With hybrid DFT (HSE06), we obtain for Be5Ga2N2S5 in R3m a complexity factor of the electrons in HSE06 of 1.2, an electron mass in HSE06, in the lightest direction of 0.28 mₑ, an electron mass in HSE06, in the heaviest direction of 2.31 mₑ, a least vertical distance from the electrons' band to the next, near its edge, in HSE06 of 1.55 eV, an assured complexity factor of the electrons in HSE06 of 1.2 and an assured density-of-states mass of the electrons in HSE06 of 0.45 mₑ.
Calculations on ScHfPt in Pnma with DFT (r2SCAN) yield a permittivity at 633 nm (ε1) of 4.2 and a permittivity at 633 nm (ε2) of 17.
With DFT (r2SCAN), we obtain for TlCuZrS3 in Cmcm a mean longitudinal polar phonon of 28 meV.
With hybrid DFT (HSE06), we obtain for RbCeCuSe3 in Cmcm a calculated band gap of 1.64 eV.
With WC, we obtain for HgZn4Te5 in R3m (+2% uniaxial strain along [0001], other dimensions held) a mean electron effective mass of 0.05 m_e.
Calculations on TiTa2Rh in P4mm with DFT (r2SCAN) yield a wavelength (dip in reflectance) of 390 nm and a reflectance (dip in reflectance) of 46 %.
Calculations on Rb2Na2PuSe4 in C2/m with r2SCAN+rVV10 yield a hole mass (at 5° from a) of 3.0 m_e, a hole mass (along b) of 5.1 m_e and a hole mass (at 5° from the normal to the ab plane) of 34 m_e.
Calculations on the K0.5Ag0.5NbO3/LaScO3 interface, strained to PbTiO3 (001) with a dielectric-dependent hybrid + spin-orbit coupling yield a hole barrier from the first layer into the second of 0.376 eV, a calculated first layer's gap of 2.70 eV and a calculated second layer's gap of 6.21 eV.
Calculations on Na3Sc3CrO8 in R-3m with r2SCAN+U yield an energy above hull of 66 meV/atom and a density of 3.55 g/cm³.
Calculations on Cs3NaNp3S8 in R-3m with r2SCAN+rVV10 yield an energy above hull of 32 meV/atom, a cohesive energy of 4.59 eV/atom, a density of 5.03 g/cm³ and a formation energy with spin-orbit coupling of -1.730 eV/atom.
Calculations on the point defect Li_Hg in ordered Hg0.125Cd0.875Te in F-43m with r2SCAN+rVV10 with HSE06 band edges yield a transition level above valence band (0/-1) of 0.06 eV and a transition level below conduction band (0/-1) of 1.22 eV.
Calculations on Sc6GaSn2 in P-62m with DFT (r2SCAN) yield a mean Bader charge (Sc) of 1.30 e, a mean Bader charge (Ga) of -2.88 e and a mean Bader charge (Sn) of -2.44 e.
With hybrid DFT (HSE06), we obtain for Ba6RhSe2Br3 in C2/m a calculated gap of one spin of 1.62 eV.
With DFT (r2SCAN), we obtain for the (112) face of MnCoAs in Pnma a work function of 4.36 eV.
With r2SCAN+rVV10 shifted to the HSE06 gap, we obtain for C21H21ClO3Sn in R3 a refractive index at 589 nm (across c) of 1.81 and a refractive index at 589 nm (along c) of 1.83.
With hybrid DFT (HSE06), we obtain for ScFe2CoC in P4/mmm a calculated band gap of 0.00 eV.
Calculations on Mg3Zr4 in P6_3/m with DFT (r2SCAN) yield an electrons per atom (filled shells, Zr 4d) of 3.3 and a band centre from the Fermi level (filled shells, Zr 4d) of -1.26 eV.
With DFT (r2SCAN), we obtain for Sc2CoSi in Amm2 a field gradient Vzz (Co) of 6.20 ×10²¹ V/m², a field gradient's asymmetry (Co) of 0.14, a quadrupole coupling size (Co) of 63.0 MHz, a highest NQR line (Co) of 13.5 MHz, a field gradient Vzz (Si) of 3.97 ×10²¹ V/m² and a field gradient's asymmetry (Si) of 0.25.
Calculations on cubic perovskite CsYbF3 with DFT (r2SCAN) yield an elastic constant (C11) of 116 GPa, an elastic constant (C12) of 23.7 GPa and an elastic constant (C44) of 19.2 GPa.
Calculations on Hf2RhAu in C2/m with DFT (r2SCAN) yield a shear modulus of 51.2 GPa, a Young's modulus of 139 GPa, a Poisson ratio of 0.36, a density of 14.5 g/cm³, a hydrostatic bulk modulus of 160 GPa and a universal anisotropy index of 2.1.
Calculations on columbite copper niobate with r2SCAN shifted to the HSE06 gap yield a refractive index at long wavelengths of 2.17, an electronic permittivity of 4.73, a refractive index at 589 nm of 2.23, a birefringence at long wavelengths of 0.060, a birefringence at 589 nm of 0.070 and a Abbe number of 32.
Calculations on Pd3Pb on InAlAs2(001) with DFT (r2SCAN) yield an interface energy of 0.32 J/m².
With DFT (r2SCAN), we obtain for Li2Ga2STe3 in C2 a lowest optical phonon at the zone centre (negative if imaginary) of 60.21 cm⁻¹, a mean electronic relative permittivity of 6.315 and a long-wavelength refractive index (mean over directions) of 2.513.
With DFT (r2SCAN), we obtain for YbCd in Pm-3m a vibrational free energy (50 K) of 12 meV/atom, a vibrational free energy (100 K) of 3 meV/atom, a vibrational free energy (200 K) of -33 meV/atom, a vibrational free energy (298 K) of -80 meV/atom, a vibrational free energy (600 K) of -270 meV/atom and a vibrational free energy (1000 K) of -582 meV/atom.
With DD-RSH-CAM, we obtain for the point defect V_P in ordered KMgAs0.5P0.5 in P4mm a transition level above valence band (+3/+2) of 0.10 eV, a transition level below conduction band (+3/+2) of 2.59 eV, a transition level above valence band (+2/+1) of 0.76 eV, a transition level below conduction band (+2/+1) of 1.93 eV, a transition level above valence band (+1/0) of 2.26 eV and a transition level below conduction band (+1/0) of 0.43 eV.
Calculations on TiPt2Al5 in P2/m with MACE-MPA-0 (machine-learned potential) yield a bulk modulus of 138 GPa.
With r2SCAN+rVV10, we obtain for TlAg2CaCl8 in P2/m a volume of 25.6 Å³/atom.
With r2SCAN+U, we obtain for NiSb2O6 in P42/mnm (remark: without LO-TO splitting) a highest zone-center phonon frequency of 797 cm-1.
With DFT (r2SCAN), we obtain for Cu3AsSe4 in P-43m a states at the Fermi level per eV per atom of its element (Cu 3d) of 0.27, a states at the Fermi level per eV per atom of its element (As 4s) of 0.11, a states at the Fermi level per eV per atom of its element (As 4p) of 0.093 and a states at the Fermi level per eV per atom of its element (Se 4p) of 0.35.
Calculations on a random mixed crystal of Sr(Gd0.25Y0.75)2O4 in Pnma with DFT (r2SCAN) yield a mean sizes of spin moments in atomic spheres (Gd) of 6.84 μB.
Calculations on Im-3m Na(111) on P-62m TaN(10-10), fit 4 with r2SCAN+rVV10 yield a work of separation of 1.96 J/m², a shortest distance across of 2.40 Å and a contact potential of -1.11 eV.
Calculations on TlPuCl6 in R-3 with r2SCAN+U yield an other spins edge below the valence band top of 0.06 eV and an other spins edge above the conduction band bottom of 0.95 eV.